Simulation summary

r²SCAN and r²SCAN+rVV10 gives zirconium pentatelluride (Cm) a RI for light linearly polarised in the direction θ = 1° (from z), φ = 180° (from x) of 2.783, a refractive index for polarisation parallel to the b-axis of 5.279 and a RI for light linearly polarised in the direction θ = 89° (from z), φ = 0° (from x) of 5.394.
r²SCAN and r²SCAN+rVV10 gives C2H3InO5 (I-42d) an ordinary refractive index of 1.613 and a nc of 1.651.
In experiments on NaOCN (R3m), the refractive index is 1.389 (F5_1 type, at 589 nm, in the basal plane) and the refractive index is 1.627 (F5_1 type, at 589 nm, along c). r2SCAN predicts that sodium cyanate (R3m) has an ordinary refractive index of 1.377 and a nc of 1.621.
r²SCAN and r²SCAN+rVV10 gives Al7Te10 (R32) an ordinary refractive index of 2.617 and a nc of 2.691.
r2SCAN gives Ag2CdGeS4 (Pna2_1) a refractive index for light polarized along the a axis of 2.483, a refractive index for polarisation parallel to the b-axis of 2.491 and a nc of 2.534.
r2SCAN predicts that K3B6O10Br (R3m) has an ordinary refractive index of 1.594 and a nc of 1.548.
r2SCAN gives SrWON2 (Pca2_1) a refractive index for light polarized along the a axis of 2.952, a refractive index for polarisation parallel to the b-axis of 2.731 and a nc of 2.589.
r2SCAN predicts that Ag2CdSiSe2S2 (Fmm2) has a refractive index for light polarized along the a axis of 2.494, a refractive index for polarisation parallel to the b-axis of 2.584 and a nc of 2.557.
r2SCAN predicts that Ba2Cu2TeSF2 (P4mm) has an ordinary refractive index of 2.491 and a nc of 2.088.